DFT results

NaAuCO3 (I4/mcm)
functional: DFT (r2SCAN)
mean atomic volume: 27 Å3/atom

TlTiCl3 (P-1, No. 2)
functional: r2SCAN+U
net magnetic moment μ: 0.0 μ_B/atom

Li2ThPb (Fm-3m, No. 225)
functional: DFT (r2SCAN)
mean atomic volume: 21 Å3/atom

thallic bromide (TlBr3) (R-3m, No. 166)
functional: r2SCAN+rVV10
formation energy: -0.5 eV atom⁻¹
expt.: TlBr3 (phase not stated): formation enthalpy = -250 kJ/mol, or -0.648 eV/atom (298.15 K)

YNi3CuAl (P2/m)
functional: DFT (r2SCAN)
average binding energy of interstitial H: 0.32 eV atom⁻¹
volume expansion upon H insertion: 3.5 %
incorporated H content x (atoms/f.u.): 1
energy above competing phases after full H insertion: 66 meV per atom
mean hydrogen binding energy in the H-filled host: 0.32 eV

4H-carborundum, +2% biaxial strain in the (11-20) plane
functional: DFT-PBEsol
static k value: 11
expt.: unstrained SiC (4H, P63mc): static permittivity = 10

Zr2CI2 (P-3m1, No. 164)
functional: DFT-PBEsol
resistivity ρ at 300 K: 38 μΩ-cm

Ca3MgF8 (Pm-3m, No. 221)
functional: DFT (r2SCAN)
remark: doubtful: the cell and its end members may not have kept one structure
enthalpy of mixing ΔH_mix from the Fm-3m end members CaF2 and MgF2: 36.26 meV per atom

TiMnAs2 (P-3m1, No. 164)
functional: DFT (r2SCAN)
formation energy: -0.8 eV atom⁻¹

La2MgRu3 (P63/mmc), no spin
functional: DFT (r2SCAN)
density: 8.48 g/cm^3
energy of cohesion: 4.82 eV atom⁻¹
DOS(EF): 1.373 per eV per atom

Zr3ScN4 (Pm-3m, No. 221)
functional: DFT-PBEsol
formation energy: -2.0 eV atom⁻¹

SrGe2Br6 (P212121)
functional: r2SCAN+rVV10
mean atomic volume: 34 Å3/atom

Hf2Co11 (P-1, No. 2)
functional: DFT (r2SCAN)
largest atom-resolved magnetic moment: 1.97 μ_B
magnetization: 1.26 T
abs((N_↑ − N_↓)/(N_↑ + N_↓)) at EF: 51 %
min(E_non-FM) − EFM: 57 meV per magnetic atom

BaCoMnS4 (I-4, No. 82)
functional: DFT (r2SCAN)
largest atom-resolved magnetic moment: 2.99 μ_B
magnetization: 0.00 T

Ni2PtAl3 (P-3m1)
functional: DFT (r2SCAN)
density: 8.58 g/cm^3
formation energy with respect to competing phases: 33 meV per atom
energy of cohesion: 5.08 eV atom⁻¹
DOS(EF): 0.39 per eV per atom

Bi2CdTe4 (R-3m, No. 166)
functional: hybrid DFT (HSE06)
computed bandgap: 0.8 eV